Computed values

cubic perovskite AgMgF3 by r2SCAN+SOC => E_g (r2SCAN+SOC) 2.53 eV
trigonal Bi2TeSeBr2 in No. 156 by r2SCAN+SOC => E_g (r2SCAN+SOC) 0.42 eV
C17H14O6 in P-1 by r2SCAN+SOC => E_g (r2SCAN+SOC) 2.43 eV
orthorhombic K5NaO2Br2 in No. 38 by r2SCAN+SOC => E_g (r2SCAN+SOC) 1.70 eV
triclinic ZnGaAlTeSe3 in No. 1 by r2SCAN+SOC => E_g (r2SCAN+SOC) 2.12 eV
monoclinic SrCaGeS4 in No. 11 by r2SCAN+SOC => E_g (r2SCAN+SOC) 2.76 eV
rhombohedral PbPd(BO3)2 in No. 148 by r2SCAN+SOC => E_g (r2SCAN+SOC) 1.69 eV
rhombohedral MgIn2TiO6 in No. 146 by r2SCAN+SOC => E_g (r2SCAN+SOC) 3.35 eV
tetragonal Ca4ReN5 in No. 79 by r2SCAN+SOC => E_g (r2SCAN+SOC) 1.72 eV
triclinic Ba4Bi3F17 in No. 1 by r2SCAN+SOC => E_g (r2SCAN+SOC) 4.57 eV
monoclinic C3H8INO2 in No. 14 by r2SCAN+SOC => E_g (r2SCAN+SOC) 3.97 eV
orthorhombic Pb5PoS4 in No. 71 by r2SCAN+SOC => E_g (r2SCAN+SOC) 0.00 eV
cubic RaSr3F8 in No. 221 by r2SCAN+SOC => E_g (r2SCAN+SOC) 6.60 eV
orthorhombic CsAgCu2Br4 in No. 23 by r2SCAN+SOC => E_g (r2SCAN+SOC) 2.25 eV
tetragonal K2PdI4 (potassium tetraiodopalladate) in No. 139 by r2SCAN+SOC => E_g (r2SCAN+SOC) 0.98 eV
C13H19BO3 in P-1 by r2SCAN+SOC => E_g (r2SCAN+SOC) 4.23 eV